{"compound": "Cs2CaHgSb2", "space_group": "#72", "system": "121Sb Mössbauer spectrum", "method": "r2SCAN+rVV10", "isomer shift against InSb (Sb) [mm/s]": 0.55, "quadrupole coupling (Sb) [mm/s]": 10.67, "field gradient Vzz (Sb) [×10²¹ V/m²]": -24.3, "field gradient's asymmetry (Sb)": 0.37}
{"compound": "MgRuSb", "space_group": "P4/nmm", "system": "121Sb Mössbauer spectrum", "method": "DFT-r2SCAN", "isomer shift against InSb (Sb) [mm/s]": 1.88, "quadrupole coupling (Sb) [mm/s]": 6.39, "field gradient Vzz (Sb) [×10²¹ V/m²]": -14.6, "field gradient's asymmetry (Sb)": 0.00}
{"compound": "In3SbSe2", "space_group": "I4/mmm", "system": "121Sb Mössbauer spectrum", "method": "r2SCAN+rVV10", "isomer shift against InSb (Sb) [mm/s]": -0.58, "quadrupole coupling (Sb) [mm/s]": -4.89, "field gradient Vzz (Sb) [×10²¹ V/m²]": 11.1, "field gradient's asymmetry (Sb)": 0.00}
{"compound": "Tl3LaSb2Te6", "space_group": "#12", "system": "121Sb Mössbauer spectrum", "method": "r2SCAN+rVV10", "isomer shift against InSb (Sb) [mm/s]": -6.77, "quadrupole coupling (Sb) [mm/s]": 1.32, "field gradient Vzz (Sb) [×10²¹ V/m²]": -3.01, "field gradient's asymmetry (Sb)": 0.28}
{"compound": "La3SbAs", "space_group": "Pnma", "system": "121Sb Mössbauer spectrum", "method": "r2SCAN+rVV10", "isomer shift against InSb (Sb) [mm/s]": 1.33, "quadrupole coupling (Sb) [mm/s]": -1.93, "field gradient Vzz (Sb) [×10²¹ V/m²]": 4.40, "field gradient's asymmetry (Sb)": 0.49}
{"compound": "Ca2Pd4Sn3Sb", "space_group": "#115", "system": "121Sb Mössbauer spectrum", "method": "DFT-r2SCAN", "isomer shift against InSb (Sb) [mm/s]": 0.10, "quadrupole coupling (Sb) [mm/s]": 6.80, "field gradient Vzz (Sb) [×10²¹ V/m²]": -15.5, "field gradient's asymmetry (Sb)": 0.00}
{"compound": "EuAg4Sb2", "space_group": "R-3m", "system": "121Sb Mössbauer spectrum", "method": "DFT-r2SCAN", "isomer shift against InSb (Sb) [mm/s]": 0.76, "quadrupole coupling (Sb) [mm/s]": -1.93, "field gradient Vzz (Sb) [×10²¹ V/m²]": 4.39, "field gradient's asymmetry (Sb)": 0.00}
{"compound": "CrAu14Sb", "space_group": "#38", "system": "121Sb Mössbauer spectrum", "method": "DFT-r2SCAN", "isomer shift against InSb (Sb) [mm/s]": -1.99, "quadrupole coupling (Sb) [mm/s]": 10.11, "field gradient Vzz (Sb) [×10²¹ V/m²]": -23.1, "field gradient's asymmetry (Sb)": 0.08}
{"compound": "Cs2ZrSb2", "space_group": "Ibam", "system": "121Sb Mössbauer spectrum", "method": "r2SCAN+rVV10", "isomer shift against InSb (Sb) [mm/s]": 0.79, "quadrupole coupling (Sb) [mm/s]": -6.48, "field gradient Vzz (Sb) [×10²¹ V/m²]": 14.8, "field gradient's asymmetry (Sb)": 0.25}
{"compound": "Mn2Fe3Sb(PO4)6", "space_group": "R3", "system": "121Sb Mössbauer spectrum", "method": "DFT-r2SCAN", "isomer shift against InSb (Sb) [mm/s]": 9.48, "quadrupole coupling (Sb) [mm/s]": 0.03, "field gradient Vzz (Sb) [×10²¹ V/m²]": -0.075, "field gradient's asymmetry (Sb)": 0.00}
{"compound": "Ca2MnSbO6", "space_group": "P21/m", "system": "121Sb Mössbauer spectrum", "method": "DFT-r2SCAN", "isomer shift against InSb (Sb) [mm/s]": 8.03, "quadrupole coupling (Sb) [mm/s]": 5.27, "field gradient Vzz (Sb) [×10²¹ V/m²]": -12.0, "field gradient's asymmetry (Sb)": 0.82}
{"compound": "Cs2AgSbI6", "space_group": "#225", "system": "121Sb Mössbauer spectrum", "method": "r2SCAN+rVV10", "isomer shift against InSb (Sb) [mm/s]": -7.81, "quadrupole coupling (Sb) [mm/s]": 0.00}